DFT results

optB86b-vdW gives rhombohedral KNbO$_{3}$ (R3m) (strained +3% in shear between [11$\bar{2}$0] and [1$\bar{1}$00]) a strain energy of 2.625 meV atom⁻¹ and a shearing stress (τ) of 2.072 GPa. r²SCAN gives ordered Mg$_{0.2}$Cd$_{0.4}$Zn$_{0.4}$O (R3m) (biaxial ε$_{∥}$ = -2%, (10$\bar{1}$0) plane) a strain energy of 5.650 meV atom⁻¹ and an average in-plane stress (tensile positive) of -3.320 GPa. LDA gives Hf1 Mg1 N2 (R$\bar{3}$m) (-1.5% [0001] uniaxial strain, lateral dimensions fixed) a strain energy of 2.943 meV atom⁻¹ and a σ$_{uniaxial}$ (tensile > 0) of -5.856 GPa. GGA-PBEsol gives Bi1 Li2 O6 Ta1 (R3) (+1.5% biaxial strain parallel to (0001), zero out-of-plane strain) a strain energy of 3.953 meV atom⁻¹ and an average in-plane stress (tensile positive) of 3.715 GPa. WC predicts that Cd3Se2Te (P3m1) (+3% biaxial strain in the (0001) plane, other dimensions held) has a strain energy of 17.60 meV atom⁻¹ and an average in-plane stress (tensile positive) of 2.897 GPa. GFN1-xTB (tight binding) predicts that ordered AlP$_{0.75}$As$_{0.25}$ (Amm2) (biaxial ε$_{∥}$ = -4.5%, (010) plane) has a strain energy of 38.64 meV atom⁻¹ and an average in-plane stress (tensile positive) of -6.509 GPa. rVV10 predicts that S7 Se3 Sn3 Ti2 (P3m1) (+1.5% [11$\bar{2}$0] uniaxial strain, lateral dimensions fixed) (remark: doubtful: the cells may differ in a second way, such as a distortion that only some of them made, so their differences needn't come from the stated change) has a strain energy of 1.690 meV atom⁻¹. r²SCAN gives Al2 Ru1 (Fddd) (biaxial ε$_{∥}$ = -2%, (001) plane) a strain energy of 14.30 meV atom⁻¹ and an average in-plane stress (tensile positive) of -8.727 GPa.